At the DFT (r2SCAN) level, RhMoTa<sub>4</sub> in P4/mmm shows a density of states at the Fermi energy of 0.57 per eV per atom.
At the r²SCAN+rVV10 level, TmAu(111) on top of Au(111) shows a work per unit area to separate the interface into two free surfaces of 3.05 J/m^2, a d<sub>min</sub> (film–substrate) of 2.80 Å and a V<sub>CPD</sub> of -2.53 eV.
At the r²SCAN+rVV10 level, Al(100) on top of Cu<sub>2</sub>CdGeSe<sub>4</sub>(001) (remark: this method failed a lab check: work of separation) shows a work per unit area to separate the interface into two free surfaces of 0.972 J/m^2.
At the DFT (r2SCAN) level, ordered GaAs<sub>0.75</sub>P<sub>0.25</sub> in P-43m (at 300 K) shows a median free path of the heat carriers of 350 nm, a median v<sub>g</sub> of heat-carrying phonons of 2.8 km s⁻¹ and a thermal-conductivity-weighted median phonon lifetime of 110 ps.
At the hybrid DFT (HSE06) level, RhCuSr<sub>3</sub>O<sub>6</sub> in C2/c shows a largest magnitude of the magnetisation integrated over one Cu-centred atomic sphere of 0.70 μB and a largest magnitude of the magnetisation integrated over one Rh-centred atomic sphere of 0.57 μB.
According to DFT (r2SCAN), Ga<sub>3</sub>Ag<sub>2</sub> in Fdd2 has a hyperbolic bandwidth of 0.00 eV and a mean imaginary part of the interband dielectric function from 800 to 2500 nm of 78.
At the rev-vdW-DF2 level, VTiHfS<sub>6</sub> in P3m1 (on the lattice of HfTiVSe6) shows a DOS within ~0.2 eV of E<sub>F</sub> of 0.313 states/eV per atom, a spin polarisation in the vicinity of the Fermi level of 84.58 % and a largest single-site spin moment (m<sub>max</sub>) of 1.139 μB.
According to DD-r²SCANH, C<sub>8</sub>H<sub>12</sub>N<sub>4</sub> in P-1 (at 0.5 GPa) has a calculated band gap of 7.2 eV.
At the the Bethe-Salpeter equation (on r²SCAN's bands) level, TaTi<sub>5</sub>Hf<sub>5</sub>CoCa<sub>4</sub>O<sub>28</sub> in P1 shows a lowest singlet exciton binding energy from the Bethe–Salpeter equation of 1.695 eV, an energy difference ΔE between the first non-dark singlet state and the lowest singlet state of 1173 meV and an exciton singlet–triplet splitting of 655.8 meV.
At the r²SCAN with HSE06 band edges level, interstitial Li in Rb2PdF6 in Fm-3m (remark: further charges may be stable; Its formation energy is below zero at every Fermi level, so either the crystal takes up this defect in bulk, or a competing phase that would limit it isn't listed) shows a PL band width W(300 K) for hole capture by the 0 state of 0.71 eV.
At the DFT (r2SCAN) level, GaTi<sub>2</sub>N in R-3m (remark: metallic, and in good metals electrons carry most of the heat) shows an electron thermal conductivity k<sub>e</sub> at 300 K (WF law) of 31 W/(m·K), a Pugh's ratio B/G of 1.60, a longitudinal elastic wave velocity (v<sub>l</sub>) of 7.31 km s⁻¹, a transverse sound velocity of 4.27 km s⁻¹, a Debye velocity of 4.74 km s⁻¹, a Debye characteristic temperature of 601 K and a minimum lattice thermal conductivity of 1.6 W/(m·K).
At the HSE06 with spin–orbit coupling level, the AlSb/CdSe interface on GaSb(110) shows a barrier height for holes going from AlSb to CdSe of 1.234 eV, a calculated band gap of AlSb of 1.433 eV and a calculated band gap of CdSe of 1.389 eV.